Crystal  Space group  System  Theory  Work of adhesion to Al(111) by r2SCAN [J/m²]
ordered Hf0.5Zr0.5N  P4/mmm  partner: Al(111), face: (0 0 1)  r2SCAN meta-GGA  1.34